DFT results

According to DFT-HSE06, MnOF in Pm has a computed gap of one spin of 3.47 eV.
According to DFT-HSE06, CaCu6O8 in Fm-3m has a computed gap of one spin of 2.11 eV.
At the DFT-HSE06 level, Mn2NbSe6 in C2/m shows a computed gap of one spin of 0.45 eV.